Simulation summary

| crystal | space group | case | functional | remark | ΔE relative to the C2 configuration [meV per atom] |
|---|---|---|---|---|---|
| As2SO2 | P1 | P1-type order, 44% pairs of dissimilar atoms | SCAN | doubtful: it includes the strain energy of another functional's geometry | -22.42 |